Computed values

Hf3Co2Si4 [C2/m] was studied in DFT-r2SCAN, where its cell volume V (18 atoms) equals 266.6 Å³.
Within r2SCAN+rVV10, BiCu2Ba7 [Cmc21] is found to have a cell volume V (Z = 4) of 1784 Å³.
B2 CdCa [Pm-3m] was studied in RPBE, where its cell volume V equals 58.93 Å³, its number of atoms in the cell equals 2 and its volume per atom equals 29.47 Å³.
Na10Ni7Al12O36 [C2/m] was studied in DFT-HSE06, where its cell volume V equals 1305 Å³ and its number of atoms in the cell equals 130.
InGaPSb [P21/m] was studied in DFT-r2SCAN, where its cell volume V equals 186.3 Å³ and its number of atoms in the cell equals 8.
Within PET-OMat-S (machine-learned potential), ordered LiTa0.5Nb0.5O3 [R3] is found to have a cell volume V (hexagonal axes, 30 atoms) of 327.9 Å³ and a volume per atom of 10.93 Å³.
B11 TiAg [P4/nmm] was studied in MACE-MPA-0 (machine-learned potential), where its cell volume V (Z = 2) equals 70.38 Å³ and its volume per atom equals 17.60 Å³.
ordered Ge0.1875Si0.8125 [P1] was studied in DFT-r2SCAN, where its cell volume V equals 658.9 Å³ and its number of atoms in the cell equals 32.
zinc-blende GaP was studied in DFT-r2SCAN, where its cell volume V equals 164.5 Å³ and its number of formula units Z equals 4.
C20H14ClNO3 [P-1] was studied in r2SCAN+rVV10, where its cell volume V equals 766.7 Å³, its number of formula units Z equals 2 and its volume per atom equals 9.830 Å³.
Al3P2As [Pmn21] was studied in DFT-PBE, where its cell volume V (Z = 2) equals 260.5 Å³.
Within DFT-PBEsol, NbTa3Si4 [Pmmm] is found to have a cell volume V of 133.7 Å³ and a number of formula units Z of 1.
zinc-blende AlP [F-43m] was studied in DFT-r2SCAN, where its cell volume V (8 atoms) equals 164.6 Å³ and its volume per atom equals 20.58 Å³.
Within DFT-r2SCAN, GeSi3C6 [Cm] is found to have a cell volume V (20 atoms) of 195.4 Å³.
Within MACE-MPA-0 (machine-learned potential), Pb2Cd2SeTe3 [Amm2] is found to have a cell volume V of 656.1 Å³, a number of formula units Z of 2 and a volume per atom of 41.00 Å³.
SnHgN2 [I-42d] was studied in vdW-DF-C09, where its cell volume V equals 260.0 Å³ and its number of atoms in the cell equals 16.
Within DFT-r2SCAN, Pb3AuRh4 [P4/mmm] is found to have a cell volume V of 142.5 Å³ and a number of atoms in the cell of 8.
Within BEEF-vdW, SrBrI [C2/m] is found to have a cell volume V of 550.0 Å³ and a number of formula units Z of 4.
Ba2CN2H2 [P-3m1] was studied in AM05, where its cell volume V equals 142.3 Å³ and its number of atoms in the cell equals 7.
CrB-type CaSi [Cmcm] was studied in PET-OMat-S (machine-learned potential), where its cell volume V equals 190.3 Å³, its number of formula units Z equals 4 and its volume per atom equals 23.79 Å³.
FeB2P3O12 [C2] was studied in r2SCAN+U, where its cell volume V (36 atoms) equals 384.5 Å³.
Within SevenNet-0 (machine-learned potential), PbSn5O8 [P2/m] (remark: doubtful: it relaxed to a cell whose proportions differ from the given one's by over 8%) is found to have a cell volume V (14 atoms) of 235.9 Å³.
Within MACE-MPA-0 (machine-learned potential), 2H delafossite GaCuO2 is found to have a cell volume V (8 atoms) of 91.81 Å³ and a volume per atom of 11.48 Å³.
Within DFT-HSE06, Zr4CN [Cmmm] is found to have a cell volume V (12 atoms) of 197.3 Å³ and a volume per atom of 16.44 Å³.
Sn2S3Te [Ima2] was studied in DFT-PBE, where its cell volume V equals 645.0 Å³ and its number of formula units Z equals 4.
W3Cs2O8F4 [C2] was studied in DFT-r2SCAN, where its cell volume V (Z = 2) equals 611.3 Å³.
Within MACE-MPA-0 (machine-learned potential), Zn4MgTe3Se2 [P1] is found to have a cell volume V of 280.0 Å³ and a number of formula units Z of 1.
Rb2SnBrI3 [Immm] was studied in PET-OMat-S (machine-learned potential), where its cell volume V equals 690.5 Å³ and its number of atoms in the cell equals 14.
T2-MgAl2C2 [P-3m1] was studied in DFT-PBEsol, where its cell volume V equals 56.95 Å³ and its number of atoms in the cell equals 5.
IrRu11O48 [C2] was studied in r2SCAN+rVV10, where its cell volume V equals 1724 Å³ and its number of formula units Z equals 2.
Within r2SCAN+U, CoTi4(PO4)6 [R-3] is found to have a cell volume V (hexagonal axes) of 1315 Å³ and a number of formula units Z of 3.
Within r2SCAN+rVV10, MnCs2Se3 [Cmcm] is found to have a cell volume V (Z = 4) of 794.6 Å³.